Simulation summary

We ran DFT-HSE06 on As on P's site in Li3P7 (space group P212121) (site 4a at 0.03 0.93 0.23) and found that its transition level above valence band (0/-2) is 2.22 eV and its transition level below conduction band (0/-2) is 0.32 eV.
When the zirconium vacancy (V_Zr) in O4 Ti1 Zr1 (space group P2/c, No. 13) is calculated with DFT-HSE06, the transition level above valence band (0/-1) is 1.53 eV and the transition level below conduction band (0/-1) is 3.21 eV.
We ran DFT-r2SCAN on the complex formed by a nitrogen atom occupying an oxygen lattice site and a hafnium atom occupying a germanium lattice site (N_O–Hf_Ge) in hexagonal GeO2 (remark: the host may rearrange around Hf_Ge–N_O(+2)) and found that its transition level above valence band (+2/+1) is 0.74 eV.
When the complex formed by hydrogen at an interstitial site and hydrogen at an interstitial site (H_i–H_i) in ferroelectric orthorhombic HfO2 is calculated with DFT-r2SCAN, the transition level above valence band (+2/0) is 2.99 eV and the transition level above valence band (0/-2) is 3.27 eV.
We ran DD-RSH-CAM on the nitrogen vacancy (V_N) in Al2 C3 N6 (space group R-3c, No. 167) (remark: further charges may be stable) and found that its transition level above valence band (+1/0) is 4.94 eV and its transition level below conduction band (+1/0) is 0.62 eV.
When an yttrium interstitial (Y_i) in CaFe2O4-type SrY2O4 is calculated with DFT-HSE06, the transition level above valence band (+3/+2) is 4.54 eV and the transition level below conduction band (+3/+2) is 0.80 eV.
When a sulfur atom occupying an oxygen lattice site (S_O) in α-TeO2 is calculated with r2SCAN with HSE06 band edges (remark: further charges may be stable), the transition level above valence band (+4/0) is 1.38 eV, the transition level below conduction band (+4/0) is 2.78 eV, the transition level above valence band (0/-2) is 3.25 eV and the transition level below conduction band (0/-2) is 0.91 eV.
We ran PBE0 on the complex formed by the hafnium vacancy and a tungsten atom occupying a hafnium lattice site (V_Hf–W_Hf) in Hf1 O4 Zr1 (space group Pc, No. 7) (alloy in an ordered configuration) (remark: W_Hf–v_Hf(-5) may not be converged; some electrons of W_Hf–v_Hf(-7) may be the host's own; W_Hf–v_Hf(-7) may not be converged; W_Hf–v_Hf can rearrange into a lower defect; a level of W_Hf–v_Hf may be missing) and found that its transition level above valence band (-5/-7) is 5.76 eV.